tetragonal AgMn2Ti3 (space group No. 123) was studied in PBEsol+DMFT at 600 K with a fixed double counting, paramagnetic, where its DMFT bandgap Eg in the PM phase equals 0.0 eV, its mass renormalisation factor within DMFT equals 1.22, its coefficient of the T-linear electronic heat capacity per formula unit in DMFT equals 13.7 mJ/(mol K²), its max. local √⟨m_z²⟩ (DMFT) equals 1.84 μ_B and its largest screened local moment along one axis from paramagnetic DMFT equals 0.19 μ_B.